Gd6IrCl10 (P-1) by r2SCAN+rVV10 -> total magnetic moment per formula unit 0.00 μB
trigonal OsNiBa2O6 (P-3m1) by DFT-r2SCAN (remark: the magnetic order is undecided) -> magnetic moment 2.67 μB/formula unit
tetragonal Al2NiVMn2Ti2 (P-4m2) by DFT-PBEsol (remark: doubtful) -> net magnetic moment 0.01 μB per formula unit
tetragonal Ag3AuNi2 (P4/mmm) by DFT-PBEsol -> magnetic moment 0.35 μB/formula unit
Sc3FeRh2 (P4/mmm) by PBEsol+SOC -> total spin moment 0.15 μB per formula unit
Cu3O2(BO3) (P21/c) by DFT-r2SCAN -> total spin moment 0.00 μB/formula unit
monoclinic SnIn2O5 (C2/c) by DFT-HSE06 -> total magnetic moment 0.00 μB/formula unit
trigonal Mo3Ge2Sn (P3m1) by optB88-vdW (remark: another spin order may be lower) -> magnetic moment 1.38 μB/formula unit